{"compound": "AlGaN2(010) (Pmc21) grown on W(100) (Im-3m)", "method": "r2SCAN+rVV10", "remark": "this method missed its lab check", "film k-value (static, out-of-plane)": 8.76}